Simulation summary

Calculations on the (110) surface plane of yttrium germanide (YGe2) in Cmcm (terminated by Y over Ge) with DFT-r2SCAN yield a scalar surface stress ½ Tr f (positive if tensile) of 0.2 N/m.
With DFT-r2SCAN, we obtain for niobium tungsten boride (NbW2B3) in Cmcm a V/N of 10.7 Å³/atom.
Calculations on IrPdZnIn intermetallic in F-43m with DFT-r2SCAN yield an intensity reflection coefficient at 450 nm of 46 %, an intensity reflection coefficient at 550 nm of 59 %, an intensity reflection coefficient at 633 nm of 55 % and an intensity reflection coefficient at 650 nm of 55 %.
Calculations on the O vacancy (V_O) in delafossite AgScO2 in R-3m with r2SCAN with HSE06 band edges (remark: further charges may be stable) yield a 300 K emission peak width (FWHM) for capture of a CBM electron by the +1 charge state of 0.39 eV.